DFT results

Formula  Symmetry  Case  Theory  max. principal optical refractive index extrapolated to zero photon energy  Effective single-oscillator energy [eV]
γ-BiB3O6  -  -  r²SCAN with the gap of HSE06, with independent particles  1.99  10.0
gamma-Bi2MoO6  -  gap: G0W0  r²SCAN with the gap of G0W0 from r²SCAN, with independent particles  2.37  7.3
GeSi7  I-43m  -  r²SCAN with the gap of HSE06, with independent particles  3.36  4.5
YScO3  P63cm  -  r²SCAN with the gap of HSE06, with independent particles  1.94  10.0